First-principles data

According to r²SCAN, a (210)-oriented LiGaSi surface in F-43m, no. 216 has a surface IP of 3.7 eV.
According to HISS+SOC, a (100)-oriented Rb2MgHF3 surface in Immm, no. 71 (4.0 Å film) has a surface IP of 5.5 eV.
At the r²SCAN level, a (10-11)-oriented Cu3VSeS3 surface in R3m, no. 160 (terminated by half a plane of Cu over Se, from the bulk band edges) shows a surface IP of 4.5 eV.
According to r²SCAN, a (110)-oriented rutile GeO2 surface has a surface IP of 8.2 eV.
At the r²SCAN level, a (11-22)-oriented PbCdUO6 surface in P312, no. 149 shows a surface IP of 7.3 eV.
According to PBEsol+D3(BJ), a 2D slab of Ga2Se3 in C2/m, no. 12 (2 layers) has a surface IP of 5.2 eV.
According to r2SCAN+rVV10, the (001) surface of YAgTe2 in P-421m (ending in 2 Te over Y, from the bulk band edges) has a surface IP of 5.0 eV.
At the HSE06 level, a (100)-oriented cubic perovskite SrHfO3 surface (terminated by SrO over HfO2, from the bulk band edges) shows a surface IP of 5.4 eV.
According to HSE06, a (110)-oriented AgHg2AlTe4 surface in I-42m, no. 121 (terminated by AgAlTe2 over Te, from the bulk band edges) has a surface IP of 5.5 eV.
According to r²SCAN, a (0001)-oriented RbMg(CO3)F surface in P-62m, no. 189 (terminated by RbF over MgCO3, from the bulk band edges) has a surface IP of 4.8 eV.
At the HSE06 level, a (100)-oriented triclinic CoV2O6 surface (terminated by 2 O over O, 2 V and 2 O, from the bulk band edges) shows a surface IP of 8.7 eV.
At the HSE06 level, the (11-20) surface of LaAgZnAs2 in P3m1 (ending in LaAgZnAs2 over LaAgZnAs2, from the bulk band edges) shows a surface IP of 4.0 eV.
At the r²SCAN level, a (31-2)-oriented NiV4S8 surface in C2/m, no. 12 (terminated by S over S and 2 V, from the bulk band edges) shows a surface IP of 5.7 eV.
At the HSE06 level, a (1-10)-oriented C21H13CdNO4 surface in P-1, no. 2 (terminated by O (out of O2H) over 2 H, CH, OH (out of O2H) and H, from the bulk band edges) shows a surface IP of 6.8 eV.
According to HSE06, a (0001)-oriented W3Se2S4 surface in P3m1, no. 156 (terminated by S over W, S and Se, from the bulk band edges) has a surface IP of 5.5 eV.
At the r2SCAN+rVV10 level, a (010)-oriented AgCu2AsS4 surface in Pmn2_1, no. 31 shows a surface IP of 5.4 eV.
According to HSE06, a (100)-oriented ZrSi2O6 surface in C2/c, no. 15 (terminated by 2 O over Si and O, from the bulk band edges) has a surface IP of 9.6 eV.
At the HSE06 level, a (100)-oriented beta-Gd2B4O9 surface (terminated by half a plane of B over O, from the bulk band edges) shows a surface IP of 7.3 eV.
According to r²SCAN, a (510)-oriented ordered MgSe0.8S0.2 surface in Cmc2_1, no. 36 has a surface IP of 6.4 eV.
According to r2SCAN+SOC, a (11-20)-oriented Sr2AsCl surface in R-3m, no. 166 (4.5 Å film) has a surface IP of 3.6 eV.
According to r²SCAN, a (0001)-oriented Al2BP3O12 surface in P6_3/m, no. 176 has a surface IP of 6.7 eV.
According to HSE06, a (010)-oriented K2U3O8(IO3)4 surface in P-1, no. 2 (terminated by O over O and K, from the bulk band edges) has a surface IP of 8.4 eV.
According to r²SCAN, a (11-1)-oriented GaGeO3 surface in C2/c, no. 15 has a surface IP of 5.7 eV.
According to LDA, a 2D slab of AgAuCl4 has an IP of 6.9 eV.
According to HSE06, the (11-20) surface of In2Ga2AsSb3 in P3m1 (8.8 Å film) has a surface IP of 5.1 eV.
At the r²SCAN level, the (01-12) surface of MgHgO2 in R-3m shows a surface IP of 6.1 eV.
According to N12, a (010)-oriented Ba2GeO2S2 surface in P2_1/m, no. 11 (6.1 Å film) has a surface IP of 5.1 eV.
According to r²SCAN, a (001)-oriented LiNb3O5F6 surface in C2/c, no. 15 has a surface IP of 7.9 eV.
At the HSE06 level, a (011)-oriented K2NaAlP2 surface in Ibam, no. 72 (terminated by P over K, from the bulk band edges) shows a surface IP of 4.1 eV.
According to r2SCAN+rVV10, a (20-1)-oriented ReOF4 surface in C2/c, no. 15 (terminated by F over OF, from the bulk band edges) has a surface IP of 7.2 eV.
According to r²SCAN, the (001) surface of Ag2RhF5 in Cmcm (ending in AgF2 over RhF, from the bulk band edges) has a surface IP of 6.5 eV.
According to HSE06, a (11-1)-oriented AgInTeSe surface in Cc, no. 9 (terminated by Ag over Se and Ag, from the bulk band edges) has a surface IP of 5.6 eV.